tetragonal Na₃RhH₄ [I4/mmm]; r2SCAN; crystallographic density D_x: 3.07 g cm⁻³; signed distance to the hull of all other phases (positive above): 21 meV atom⁻¹; cohesive energy E_c: 2.58 eV atom⁻¹
D022 HfAl₃ [I4/mmm]; PBEsol; crystallographic density D_x: 6.370 g cm⁻³; mean nearest-neighbour (NN) spacing: 2.768 Å; lattice parameter a: 3.914 Å; unit cell dimension c: 8.828 Å; average Hf-site bond length (12 nearest neighbors): 2.889 Å [measured: a = 3.893, c = 8.925 Å (D022)]
monoclinic CaAlF₅ [P2₁/m]; r2SCAN; crystallographic density D_x: 2.88 g cm⁻³; cohesive energy E_c: 5.44 eV atom⁻¹
monoclinic LiAlV₄O₆ [C2/m]; PBE+U; crystallographic density D_x: 4.72 g cm⁻³
cubic Tl₂InCrF₆ [Fm3̄m]; r2SCAN+U; crystallographic density D_x: 6.51 g cm⁻³; signed distance to the hull of all other phases (positive above): 35 meV atom⁻¹
trigonal CdNi₂O₃ [P3̄m1]; r2SCAN+U; crystallographic density D_x: 7.42 g cm⁻³; signed distance to the hull of all other phases (positive above): 57 meV atom⁻¹
trigonal Fe(OH)₂ [P3̄m1]; r2SCAN+U+rVV10; crystallographic density D_x: 3.62 g cm⁻³; signed distance to the hull of all other phases (positive above): -21 meV atom⁻¹ [measured: density = 3.4 g/cm³ (given as specific gravity)]
hexagonal LiIn [P6₃/mmc]; r2SCAN; crystallographic density D_x: 4.93 g cm⁻³; cohesive energy E_c: 2.27 eV atom⁻¹; DOS(E_F): 0.20 per eV per atom [measured: LiIn (Fd-3m): density = 5.158 g/cm³ (single crystal, 293 K)]
tetragonal Lu₂MnO₂I₄ [P4̄m2]; r2SCAN+rVV10; crystallographic density D_x: 6.49 g cm⁻³; signed distance to the hull of all other phases (positive above): 37 meV atom⁻¹; cohesive energy E_c: 4.88 eV atom⁻¹
monoclinic LuBi₂Se₄Cl [C2/m]; r2SCAN+D3; crystallographic density D_x: 7.13 g cm⁻³; signed distance to the hull of all other phases (positive above): 71 meV atom⁻¹
monoclinic Ag₂CuF₄ [C2/m]; r2SCAN; crystallographic density D_x: 6.55 g cm⁻³; cohesive energy E_c: 3.31 eV atom⁻¹
orthorhombic BiTaO₄ [C222₁]; r2SCAN; crystallographic density D_x: 6.95 g cm⁻³; signed distance to the hull of all other phases (positive above): 189 meV atom⁻¹; cohesive energy E_c: 5.84 eV atom⁻¹ [measured: BiTaO4 (phase not stated): density = 9.149 g/cm³ (from XRD lattice parameters)]
monoclinic TaO₂(CNO) [C2]; r2SCAN+rVV10; crystallographic density D_x: 4.84 g cm⁻³; cohesive energy E_c: 6.18 eV atom⁻¹
triclinic CH₄SCl₄ [P1̄]; r2SCAN+D4; crystallographic density D_x: 1.85 g cm⁻³; signed distance to the hull of all other phases (positive above): 133 meV atom⁻¹
tetragonal AlP₃O₉ [I4̄2d]; r2SCAN+rVV10; crystallographic density D_x: 2.11 g cm⁻³; signed distance to the hull of all other phases (positive above): 41 meV atom⁻¹; cohesive energy E_c: 5.63 eV atom⁻¹ [measured: AlP3O9 (phase not stated): density = 2.779 g/cm³ (298 K, tetragonal)]
NiAs-type CoSb; r2SCAN+rVV10; crystallographic density D_x: 9.18 g cm⁻³; cohesive energy E_c: 3.94 eV atom⁻¹; DOS(E_F): 0.59 per eV per atom [measured: density = 8.8 g/cm³]
CaNi3Mn4O8 [R-3m]; r2SCAN; crystallographic density D_x: 5.64 g cm⁻³; signed distance to the hull of all other phases (positive above): 152 meV atom⁻¹; cohesive energy E_c: 4.97 eV atom⁻¹
hexagonal CaThNi₄ [P6/mmm]; r2SCAN; crystallographic density D_x: 7.72 g cm⁻³; signed distance to the hull of all other phases (positive above): 75 meV atom⁻¹; cohesive energy E_c: 4.67 eV atom⁻¹; DOS(E_F): 0.43 per eV per atom
orthorhombic Ti₂Nb₂CuGe [F222]; PBEsol; crystallographic density D_x: 7.34 g cm⁻³; DOS(E_F): 1.09 per eV per atom
trigonal NaCu₄S₄ [P3̄m1]; PBEsol; crystallographic density D_x: 4.58 g cm⁻³; DOS(E_F): 0.25 per eV per atom
layered double perovskite Cs₄CdSb₂Cl₁₂; r2SCAN+rVV10; crystallographic density D_x: 3.66 g cm⁻³; signed distance to the hull of all other phases (positive above): -2 meV atom⁻¹; cohesive energy E_c: 3.11 eV atom⁻¹
Mn2F5 [P-1]; r2SCAN+U+rVV10; crystallographic density D_x: 3.71 g cm⁻³; signed distance to the hull of all other phases (positive above): 1 meV atom⁻¹ [measured: Mn2F5 (phase not stated): density = 3.86 g/cm³ (powder, directly measured, not X-ray)]
rhombohedral Sc₂CS [R3̄m]; r2SCAN+rVV10; crystallographic density D_x: 3.67 g cm⁻³; signed distance to the hull of all other phases (positive above): -64 meV atom⁻¹; cohesive energy E_c: 6.38 eV atom⁻¹
orthorhombic Co₃GeSi₂ [Pmc2₁]; r2SCAN; crystallographic density D_x: 7.05 g cm⁻³; signed distance to the hull of all other phases (positive above): 47 meV atom⁻¹; cohesive energy E_c: 4.87 eV atom⁻¹